Cs3F7Ti (P4/mbm, No. 127) by DFT-r2SCAN => unit cell volume 446.4 Å³, number of formula units Z 2
AgAuCa2Cu2Si4 (C222, No. 21) by DFT-r2SCAN => unit cell volume 350.6 Å³, number of atoms in the cell 20, volume per atom 17.53 Å³
Al2CrPt9 (P4/mmm, No. 123) by DFT-r2SCAN => unit cell volume 177.1 Å³, number of atoms in the cell 12
Bi4Pd3Rh2 (Pmm2, No. 25) by r²SCAN+rVV10 => unit cell volume 1470 Å³, number of formula units Z 8, volume per atom 20.41 Å³
Sr2OsRuFe2Si4 (C222) by r²SCAN+rVV10 (remark: not the ground state) => unit cell volume 348.4 Å³, number of atoms in the cell 20
Ba2CaS3 (Immm) by DFT-r2SCAN => unit cell volume (Z = 2) 357.7 Å³
α-BrNTi by r²SCAN+D3(BJ) => unit cell volume 109.1 Å³, number of atoms in the cell 6, volume per atom 18.18 Å³
C3H9BrSn (P21/m, No. 11) by r²SCAN+D3(BJ) => unit cell volume (28 atoms) 340.5 Å³